Simulation summary

According to r2SCAN meta-GGA, orthorhombic K2AgO4N in Pca21 has a cell volume (32 atoms) of 540.8 Å³.
According to r2SCAN meta-GGA, orthorhombic AuPdCa2 in Amm2 has a cell volume of 194.2 Å³ and a number of formula units Z of 2.
At the r2SCAN meta-GGA level, trigonal NiErGeH in P-3m1 shows a cell volume of 112.5 Å³, a number of formula units Z of 2 and a volume per atom of 14.06 Å³.
At the r²SCAN+rVV10 level, Ni2MnS3 in P63/mmc shows a cell volume of 176.8 Å³, a number of formula units Z of 2 and a volume per atom of 14.73 Å³.
At the PET-OMAD-S (machine-learned potential) level, monoclinic Cd5Zn3S8 in Pm shows a cell volume of 360.5 Å³ and a number of formula units Z of 1.
According to r2SCAN meta-GGA, CaOsSi2 in Cmcm has a cell volume (16 atoms) of 293.8 Å³.
According to r²SCAN+rVV10, trigonal ZnMg2Sb2 in P3m1 has a cell volume of 122.0 Å³ and a number of atoms in the cell of 5.
At the DFT (PBE) level, BiCuW2O8 in P-1 shows a cell volume (12 atoms) of 166.9 Å³ and a volume per atom of 13.91 Å³.
According to DFT (PBE), tetragonal SnGeO4 in I41md has a cell volume (24 atoms) of 267.6 Å³ and a volume per atom of 11.15 Å³.
At the PBEsol+U level, tetragonal perovskite TiBaO3 shows a cell volume (5 atoms) of 63.29 Å³.
At the MEAM (force field) level, Mn2Fe5Co in C2/m shows a cell volume of 188.1 Å³ and a number of atoms in the cell of 16.
At the DFT (PBE) level, tetragonal PbTiCa2O6 in P4/mmm shows a cell volume of 135.2 Å³ and a number of formula units Z of 1.
At the r²SCAN+rVV10 level, orthorhombic Be2CuP2N5 in Cmc21 shows a cell volume (40 atoms) of 339.6 Å³.
At the r2SCAN meta-GGA level, monoclinic La8Sb2Te4SeS in C2/m shows a cell volume (32 atoms) of 1047 Å³.
At the PET-OMat-S (machine-learned potential) level, MgCdO2 in R3m shows a cell volume (hexagonal axes) of 174.4 Å³, a number of formula units Z of 3 and a volume per atom of 14.54 Å³.
At the r²SCAN+rVV10 level, Be15Se17 in Cmm2 shows a cell volume of 1140 Å³ and a number of formula units Z of 2.
According to r2SCAN meta-GGA, tetragonal PdNi4La2Ge3 in P-4m2 has a cell volume of 171.5 Å³ and a number of formula units Z of 1.
At the r²SCAN+D3(BJ) level, triclinic W2Ta2Se7Te in P1 shows a cell volume of 263.3 Å³, a number of atoms in the cell of 12 and a volume per atom of 21.95 Å³.
According to r2SCAN meta-GGA, orthorhombic In4Se3 in Pnnm has a cell volume (28 atoms) of 800.8 Å³.
At the r2SCAN meta-GGA level, hexagonal BiAgK in P63/mmc shows a cell volume of 207.8 Å³ and a number of formula units Z of 2.
According to DFT (PBE), orthorhombic WTaN2 in Imm2 has a cell volume (8 atoms) of 85.16 Å³.
At the r2SCAN meta-GGA level, orthorhombic Mg3AsN in Imma shows a cell volume of 297.8 Å³ and a number of formula units Z of 4.
At the r2SCAN meta-GGA level, monoclinic TiO2 in C2/m shows a cell volume of 450.4 Å³ and a number of atoms in the cell of 36.
At the DFT (PBEsol) level, monoclinic Al7GaP2As6 in Pm shows a cell volume of 356.0 Å³ and a number of atoms in the cell of 16.